Calculated properties

compound  space group  case  theory  remark  result
BaGe2F6  No. 15  -  DFT-r2SCAN  -  V/N 17.8 Å³ per atom
Ba3AlAs3  No. 64  -  r2SCAN+rVV10  without LO-TO splitting  top zone-centre optical mode 341 cm⁻¹
Rb5NaH6  No. 189  -  DFT (LDA)  -  formation energy from the elements -0.24 eV per atom
La2Os2Cl  No. 194  -  r2SCAN+rVV10  -  electronic DOS at the Fermi energy 0.60 per eV per atom
AgBiW2O8  No. 82  -  DFT-r2SCAN  -  elastic constant C16 14.8 GPa
Ba3La3InO9  No. 146  -  SevenNet-l3i5 (machine-learned potential)  -  minimum optical phonon frequency ω_min at the Γ point (imaginary modes negative) 51.49 cm⁻¹
Y2Mo2O7  No. 88  -  r2SCAN+U  -  1D u_rms(Y) at 298 K 0.083 Å; 1D u_rms(Mo) at 298 K 0.055 Å; 1D u_rms(O) at 298 K 0.079 Å
BaRhAl4Si2  No. 123  -  DFT-r2SCAN  -  imaginary part of the interband dielectric function at 0.5 eV 49; imaginary part of the interband dielectric function at 0.75 eV 28; imaginary part of the interband dielectric function at 1 eV 23; imaginary part of the interband dielectric function at 1.25 eV 26; imaginary part of the interband dielectric function at 1.5 eV 22; imaginary part of the interband dielectric function at 2 eV 21
(001) NbW6Mo5 surface  No. 71  6.7 Å thin film  DFT-PBEsol  -  computed energy gap 0.00 eV
(010) CoPS surface  No. 31  13.1 Å thin film  DFT (LDA)  doubtful: it includes the strain energy of another functional's geometry  E_surf 1.97 J/m²
ErCd3  No. 63  -  DFT-r2SCAN  4f levels left out  computed energy gap 0.00 eV
Mg4Pd2Ga5  P2/m  -  DFT-r2SCAN  -  elastic constant C46 6.2 GPa
(110) Zr3Fe2Ir surface  No. 123  9.0 Å thin film  HISS  -  magnetic moment per atom 0.58 μB/atom
Cs3KCr2Br9  P-3m1  -  r2SCAN+U+rVV10  -  minimum Cr–Br interatomic distance 2.52 Å; minimum K–Br interatomic distance 3.03 Å; minimum Cs–Br interatomic distance 3.77 Å
La2AuZn2  No. 12  -  DFT-r2SCAN  -  G-modulus 18.3 GPa; elastic modulus 49.3 GPa; Poisson's ratio 0.35; mass density 8.10 g/cm^3; inverse volume compressibility 52.1 GPa; universal anisotropy index A^U 0.56
Rb2PaCl4F2  C2/m  -  r2SCAN+rVV10  -  energy above the ground-state hull 18 meV/atom; cohesive energy 4.56 eV per atom; mass density 4.03 g/cm^3; SOC-corrected formation energy -2.832 eV per atom